Computed values

We ran DFT-r2SCAN on Nb2MoNi (P4/mmm) and found that its unit cell volume is 62.14 Å³, its number of formula units Z is 1 and its volume per atom is 15.53 Å³. We ran DFT-r2SCAN on CuVF6 (P-1) and found that its unit cell volume (8 atoms) is 96.96 Å³. We ran rVV10 on TiVS4 (P2/m, No. 10) and found that its unit cell volume is 111.9 Å³, its number of formula units Z is 1 and its volume per atom is 18.64 Å³. We ran DFT-r2SCAN on GaAl4Sb5 (Imm2, No. 44) and found that its unit cell volume is 588.5 Å³, its number of formula units Z is 2 and its volume per atom is 29.42 Å³. We ran PET-OMat-S (machine-learned potential) on CaSn4Se5 (R-3m) and found that its unit cell volume (hexagonal axes, Z = 3) is 833.9 Å³ and its volume per atom is 27.80 Å³. We ran DFT-r2SCAN on Zn3In3N4 (R3m, No. 160) and found that its unit cell volume (hexagonal axes) is 975.0 Å³ and its number of atoms in the cell is 60. When In2STe2 (Imm2, No. 44) is calculated with mBEEF, the unit cell volume (Z = 2) is 355.5 Å³. We ran SevenNet-0 (machine-learned potential) on MnFe2Ni9 (P-3m1, No. 164) and found that its unit cell volume (Z = 1) is 133.5 Å³ and its volume per atom is 11.12 Å³. We ran rVV10 on CoRu2Sb (Fm-3m, No. 225) and found that its unit cell volume is 241.1 Å³, its number of formula units Z is 4 and its volume per atom is 15.07 Å³. When SrAgO2 (P4/mmm, No. 123) is calculated with OFR2, the unit cell volume is 58.47 Å³, the number of atoms in the cell is 4 and the volume per atom is 14.62 Å³. We ran DFT-HSE06 on MgSnPAs (Cc, No. 9) and found that its unit cell volume (16 atoms) is 418.7 Å³. We ran PBEsol+D3 on In4AlP4Bi (Cm, No. 8) and found that its unit cell volume is 526.4 Å³ and its number of atoms in the cell is 20. We ran MACE-MPA-0 (machine-learned potential) on PbHfO3 (R-3c) and found that its unit cell volume (hexagonal axes, 30 atoms) is 426.4 Å³. When CsSiSe3 (P-1, No. 2) is calculated with DFT-r2SCAN, the unit cell volume (10 atoms) is 337.3 Å³. We ran HSEsol on BaTe4O9 (C2/c) and found that its unit cell volume is 1850 Å³ and its number of formula units Z is 8. We ran DFT-r2SCAN on Cr5N6 (P63/mcm) and found that its unit cell volume is 191.8 Å³, its number of atoms in the cell is 22 and its volume per atom is 8.720 Å³.